{"formula": "body-centered cubic Nb(110)/tetragonal PbTiO3(100)", "xc": "r2SCAN+rVV10 with HSE06 band edges", "remark": "this method failed a lab check: a barrier's change between two metals on one substrate", "n-SBH [eV]": 0.235, "p-SBH [eV]": 2.62}
{"formula": "TaPd2 on β-Ga2O3(001)", "xc": "r2SCAN with HSE06 band edges", "remark": "this method failed its lab check", "n-SBH [eV]": 0.09, "p-SBH [eV]": 4.10}
{"formula": "GaP(001) covered by HfMo2", "xc": "r2SCAN with HSE06 band edges", "remark": "this method failed its lab check", "n-SBH [eV]": 1.09, "p-SBH [eV]": 1.14}
{"formula": "Ga_Si at the WSi2(110)/Si(001) interface", "case": "impurity sheet density 1.12×10¹⁴ cm⁻²", "xc": "HSE06", "remark": "an idealized interface; the same calculation in r2SCAN failed its lab check", "electron Schottky barrier height [eV]": 0.76, "p-type SBH [eV]": 0.39}
{"formula": "body-centered cubic Mo(111)/tetragonal Dy2O2Te(103)", "xc": "r2SCAN+rVV10 with HSE06 band edges", "remark": "this method failed a lab check: a barrier's change between two metals on one substrate; 4f levels left out", "n-SBH [eV]": 0.282, "p-SBH [eV]": 1.39}
{"formula": "trigonal ZrTe2(0001)/tetragonal PbTiO3(100)", "xc": "r2SCAN+rVV10 with HSE06 band edges", "remark": "this method failed a lab check: a barrier's change between two metals on one substrate", "n-SBH [eV]": 1.79, "p-SBH [eV]": 1.06}
{"formula": "hexagonal BaAg5(11-21)/rhombohedral ZnPdF6(01-12)", "xc": "r2SCAN+rVV10 with HSE06 band edges", "remark": "this method failed a lab check: a barrier's change between two metals on one substrate", "n-SBH [eV]": 0.53, "p-SBH [eV]": 3.37}
{"formula": "cubic RuAl(100)/tetragonal CuBSe2(110)", "xc": "r2SCAN+rVV10 with HSE06 band edges", "remark": "this method failed a lab check: a barrier's change between two metals on one substrate", "n-SBH [eV]": 1.55, "p-SBH [eV]": 0.791}
{"formula": "Re(0001) on Hf-ended SrHfO3(101) (orthorhombic perovskite structure)", "xc": "r2SCAN+rVV10 with HSE06 band edges", "n-SBH [eV]": 2.43}
{"formula": "hexagonal Ti2AlC(0001)/cubic AlAs(110), fit 3", "xc": "r2SCAN+rVV10 with HSE06 band edges", "remark": "this method failed a lab check: a barrier's change between two metals on one substrate", "n-SBH [eV]": 0.624, "p-SBH [eV]": 1.36}
{"formula": "C_Si at the PdSi(001)/Si(111) interface", "case": "impurity sheet density 1.3×10¹⁴ cm⁻²", "xc": "HSE06", "remark": "another sort of site lies lower; an idealized interface; the same calculation in r2SCAN failed its lab check", "electron Schottky barrier height [eV]": 0.71, "p-type SBH [eV]": 0.44}
{"formula": "CsCl-type TiRe(111)/tetragonal Ag4SiO4(101)", "xc": "r2SCAN+rVV10 with HSE06 band edges", "remark": "this method failed a lab check: a barrier's change between two metals on one substrate", "n-SBH [eV]": 0.78, "p-SBH [eV]": 1.02}
{"formula": "P6/mmm AlB2(10-11) on Fddd Sc2Te3(001)", "xc": "r2SCAN+rVV10 with HSE06 band edges", "remark": "this method failed a lab check: a barrier's change between two metals on one substrate", "n-SBH [eV]": 0.11, "p-SBH [eV]": 0.22}
{"formula": "RuAl(110) on a KCl(001) (rock salt structure) substrate", "xc": "r2SCAN+rVV10 with HSE06 band edges", "n-SBH [eV]": 2.28}
{"formula": "Si(111) covered by TiAl", "xc": "r2SCAN with HSE06 band edges", "remark": "this method failed its lab check", "n-SBH [eV]": 0.62, "p-SBH [eV]": 0.50}
{"formula": "bct In(101)/tetragonal GeO2(100)", "xc": "r2SCAN+rVV10 with HSE06 band edges", "remark": "this method failed a lab check: a barrier's change between two metals on one substrate", "n-SBH [eV]": -0.342, "p-SBH [eV]": 4.09}
{"formula": "H-terminated diamond(110) covered by YPt3", "xc": "r2SCAN with HSE06 band edges", "remark": "this method failed its lab check", "n-SBH [eV]": 4.77, "p-SBH [eV]": 0.52}
{"formula": "BP(001) covered by Cr3Ga", "xc": "r2SCAN with HSE06 band edges", "remark": "this method failed its lab check", "n-SBH [eV]": 0.93, "p-SBH [eV]": 1.02}
{"formula": "TiSi2(010) [Cmcm]/tetragonal BaMoO4(001)", "xc": "r2SCAN+rVV10 with HSE06 band edges", "remark": "this method failed a lab check: a barrier's change between two metals on one substrate", "n-SBH [eV]": 0.90, "p-SBH [eV]": 4.62}
{"formula": "Si0.5Zr0.5O1.45N0.36/InAs insulator-semiconductor interface", "xc": "r2SCAN with hybrid band edges", "remark": "a learned potential made the glass; this method failed its lab check", "electron barrier from InAs into Si0.5Zr0.5O1.45N0.36 [eV]": 3.682, "hole barrier from InAs into Si0.5Zr0.5O1.45N0.36 [eV]": 1.838}
{"formula": "hexagonal Nb2AlC(10-10)/rhombohedral BaSiF6(11-20)", "xc": "r2SCAN+rVV10 with HSE06 band edges", "remark": "this method failed a lab check: a barrier's change between two metals on one substrate", "n-SBH [eV]": 3.08, "p-SBH [eV]": 7.24}
{"formula": "1L MoSSe (Se side down)/Ag(111) interface", "xc": "r2SCAN+rVV10 with HSE06 band edges", "remark": "this method failed a lab check: a barrier's change between two contacts, against spectra", "n-SBH [eV]": 0.604, "p-SBH [eV]": 1.344}
{"formula": "Fm-3m Pt(111) on Pnma LaGaO3(110)", "xc": "r2SCAN+rVV10 with HSE06 band edges", "remark": "this method failed a lab check: a barrier's change between two metals on one substrate", "n-SBH [eV]": 2.78, "p-SBH [eV]": 2.72}
{"formula": "cubic TmAu(100)/cubic IrP3(100)", "xc": "r2SCAN+rVV10 with HSE06 band edges", "remark": "this method failed a lab check: a barrier's change between two metals on one substrate; 4f levels left out", "n-SBH [eV]": 1.08, "p-SBH [eV]": -0.384}
{"formula": "Ge(001) covered by Sr5Si3", "xc": "r2SCAN with HSE06 band edges", "n-SBH [eV]": 0.269, "p-SBH [eV]": 0.384}
{"formula": "SiGe(001) covered by Al", "xc": "r2SCAN with HSE06 band edges", "remark": "this method failed a lab check: a barrier's change between two nitrides or other such compounds on Si or Ge", "n-SBH [eV]": 0.726, "p-SBH [eV]": 0.308}
{"formula": "Ge(111) covered by NbCrN", "xc": "r2SCAN with HSE06 band edges", "remark": "this method failed its lab check", "n-SBH [eV]": 0.50, "p-SBH [eV]": 0.15}
{"formula": "1L α-In2Se3 (octahedral In down)/Cu(111) interface", "xc": "r2SCAN+rVV10 with HSE06 band edges", "remark": "this method failed a lab check: a barrier's change between two contacts, against spectra", "n-SBH [eV]": -0.468, "p-SBH [eV]": 2.01}
{"formula": "P63/mmc Ti(0001) on P41212 SiO2(101)", "xc": "r2SCAN+rVV10 with HSE06 band edges", "remark": "this method failed a lab check: a barrier's change between two metals on one substrate", "n-SBH [eV]": 2.08, "p-SBH [eV]": 5.48, "experiment": "Ti on SiO2 (amorphous): Schottky barrier for electrons = 2.7 eV (film, metal-SiO2-Si(100) tunnel diodes, oxide 2-4 nm, mean value, C-V curves)"}
{"formula": "Dy0.7Si0.3O1.65/4H-SiC insulator-semiconductor interface", "xc": "r2SCAN with hybrid band edges", "remark": "a learned potential made the glass; this method failed a lab check: barrier for electrons; 4f levels left out", "electron barrier from 4H-SiC into Dy0.7Si0.3O1.65 [eV]": 0.972}
{"formula": "A15 W(100)/SiO2(110) [I-42d]", "xc": "r2SCAN+rVV10 with HSE06 band edges", "remark": "this method failed a lab check: a barrier's change between two metals on one substrate", "n-SBH [eV]": 2.84, "p-SBH [eV]": 4.99, "experiment": "W on SiO2 (amorphous): Schottky barrier for electrons = 3.6 eV (film)"}
{"formula": "Zr0.7Al0.3O1.13N0.48/4H-SiC insulator-semiconductor interface", "xc": "r2SCAN with hybrid band edges", "remark": "a learned potential made the glass; this method failed a lab check: barrier for electrons", "electron barrier from 4H-SiC into Zr0.7Al0.3O1.13N0.48 [eV]": -0.128}